Calculated properties

We ran GGA-PBE on palladium dioxide (space group No. 58) and found that its net moment is 0.00 μB/formula unit.
When IrFeLi4O6 (space group No. 5) is calculated with r²SCAN+U, the magnetic moment per formula unit is 0.00 μB.